Computed values

r²SCAN predicts that Na3BP2O8 (C2/c, no. 15) has a heat of formation of -2.47 eV/atom.
r²SCAN+rVV10 gives (C2H6)(CH4)(HCl)2(PCl2F) (P1) a calculated band-gap energy of 5.12 eV.
r²SCAN predicts that TaRu3Ge2 (P4/mmm, no. 123) (-0.8% [001] uniaxial strain) (remark: doubtful) has an E_strain of 0.615 meV atom⁻¹.
r²SCAN predicts that LaMgMnGe2 (I-4m2) has a germanium 4s occupation number per atom of 1.5, a band center ε_4s − E_F of occupied Ge states of -9.02 eV, a germanium 4p occupation number per atom of 3.4 and a band center ε_4p − E_F of occupied Ge states of -2.91 eV.
r²SCAN with HSE06 band edges predicts that a native In interstitial (In_{i}) in Y3InO6 (R-3, no. 148) has a no. of unpaired electrons for defect charge +3 of 0.00, a no. of unpaired electrons for defect charge +1 of 0.00, a no. of unpaired electrons for defect charge -1 of 0.00, a no. of unpaired electrons for defect charge -2 of 1 and a no. of unpaired electrons for defect charge -3 of 0.00.
r²SCAN+rVV10 predicts that Zn2(SeO3)Cl2 (P21/c) has an energy above the hull (EAH) of 1 meV atom⁻¹, a crystal binding energy relative to isolated atoms of 3.46 eV/atom and a ρ_calc of 3.76 g/cc. In experiments on Zn2(SeO3)Cl2 (α, orthorhombic, Pccn), the density is 3.64 g/cm³ (calculated from X-ray cell).
r²SCAN predicts that Pt9Sn2Sb (P4/mmm, no. 123) has a single-crystal elastic constant C11 of 281 GPa, a single-crystal elastic constant C12 of 184 GPa, a single-crystal elastic constant C13 of 188 GPa, a single-crystal elastic constant C33 of 279 GPa, a single-crystal elastic constant C44 of 58.9 GPa and a single-crystal elastic constant C66 of 51.8 GPa.
r²SCAN shifted to the HSE06 gap gives Cs3Ir2O6 (R-3) an ordinary refractive index at 589 nm of 2.05 and a refractive index along the c axis at 589 nm of 1.75.